Calculations on CsAgFeF₆ in P4/nmm, No. 129 with r²SCAN+U yield a unit cell volume (18 atoms) of 313.4 Å³ and a volume per atom of 17.41 Å³.